Calculated properties

Nb$_{2}$KRbO$_{6}$ in #160
functional: r2SCAN+D3(BJ)-ATM
unit-cell volume (hexagonal axes): 397.1 Å³
number of formula units Z: 3

Lu$_{2}$SbO$_{2}$ in #139
functional: r2SCAN meta-GGA
volume of the conventional unit cell: 184.2 Å³
number of atoms in the cell: 10

AlGaZnS$_{4}$ in #82
functional: DFT-LDA
unit cell volume (14 atoms): 276.3 Å³

TcMnO$_{3}$ in #62
functional: r2SCAN+U
volume of the conventional unit cell (Z = 4): 215.0 Å³
volume per atom: 10.75 Å³

NiZr$_{2}$As in #38
functional: r2SCAN meta-GGA
unit cell volume (8 atoms): 141.0 Å³

RhIr$_{2}$CoY$_{2}$ in #12
functional: HSE06 hybrid DFT
unit cell volume (Z = 2): 201.4 Å³
volume per atom: 16.79 Å³

VMg$_{10}$O$_{12}$ in #5
functional: r2SCAN+U
cell volume V: 440.2 Å³
number of atoms in the cell: 46
volume per atom: 9.570 Å³

PdCoSr$_{2}$As$_{2}$ in #187
functional: DFT (PBEsol)
cell volume V (6 atoms): 132.8 Å³
volume per atom: 22.13 Å³

CuAuCs$_{2}$Se$_{2}$ in #12
functional: SevenNet-0 (machine-learned potential)
unit cell volume (12 atoms): 462.4 Å³

CoFeEu$_{6}$C$_{8}$ in #2
functional: DFT (PBEsol)
remark: doubtful
cell volume: 246.9 Å³
number of formula units Z: 1

WBaF$_{6}$ in #12
functional: r2SCAN+U
cell volume V: 241.6 Å³
number of formula units Z: 2
volume per atom: 15.10 Å³

BiNaS$_{2}$ in #166
functional: BLYP
unit cell volume (hexagonal axes, Z = 3): 309.3 Å³

CaO in #221
functional: DFT (PBEsol)
volume of the unit cell: 24.09 Å³
number of atoms in the cell: 2

ZnLiCsS$_{2}$ in #119
functional: PBEsol+U
volume of the conventional unit cell (Z = 2): 220.6 Å³
volume per atom: 22.06 Å³

Mo$_{2}$TaCN$_{2}$ in #187
functional: r2SCAN meta-GGA
unit cell volume (6 atoms): 62.31 Å³

InCu$_{2}$Ca in #123
functional: DFT-LDA
volume of the unit cell (Z = 1): 70.98 Å³

CuAsTe in #164
functional: optB86b-vdW
conventional cell volume: 151.7 Å³
number of atoms in the cell: 6

Ru$_{2}$ThP$_{2}$ in #62
functional: r2SCAN meta-GGA
unit cell volume: 328.6 Å³
number of atoms in the cell: 20

Ca2SeF2 in P-3m1
functional: r2SCAN meta-GGA
cell volume V: 92.12 Å³
number of atoms in the cell: 5

SnSbF$_{7}$ in #2
functional: r2SCAN meta-GGA
unit cell volume (Z = 2): 261.5 Å³
volume per atom: 14.53 Å³

ZnAu$_{2}$GeS$_{3}$Te in #8
functional: SevenNet-0 (machine-learned potential)
remark: doubtful: it relaxed to a cell whose proportions differ from the given one's by over 8%
unit cell volume (Z = 2): 408.0 Å³

Bi$_{3}$K$_{3}$Te$_{2}$SSe$_{3}$ in #8
functional: HSE06 hybrid DFT
cell volume (Z = 2): 773.4 Å³

SnZr$_{3}$O$_{8}$ in #221
functional: r2SCAN+D3(BJ)
volume of the unit cell: 130.8 Å³
number of formula units Z: 1

CuLi$_{3}$Cl$_{4}$ in #160
functional: DFT (PBEsol)
cell volume (hexagonal axes): 470.4 Å³
number of formula units Z: 3

chalcopyrite NaPN$_{2}$
functional: DFT (PBE)
unit cell volume (Z = 4): 178.5 Å³

Cu$_{2}$Y$_{2}$S in #187
functional: OFR2
unit cell volume: 99.90 Å³
number of atoms in the cell: 5
volume per atom: 19.98 Å³

Ni$_{2}$RbP$_{2}$ in #63
functional: r2SCAN meta-GGA
cell volume (Z = 4): 399.6 Å³
volume per atom: 19.98 Å³

rock-salt LaSe in Fm-3m
functional: DFT-LDA
unit cell volume (8 atoms): 213.4 Å³

Sn$_{2}$Rh$_{3}$CoSc$_{2}$ in #69
functional: r2SCAN meta-GGA
unit-cell volume: 515.2 Å³
number of atoms in the cell: 32

SrCaZnS3 in C2/c
functional: DFT (PBEsol)
volume of the unit cell: 520.2 Å³
number of formula units Z: 4

In2Te4S in P-1
functional: r2SCAN+rVV10
volume of the unit cell: 461.9 Å³
number of formula units Z: 2

3R-TaSe$_{2}$
functional: DFT-LDA
volume of the unit cell (hexagonal axes): 185.5 Å³
number of formula units Z: 3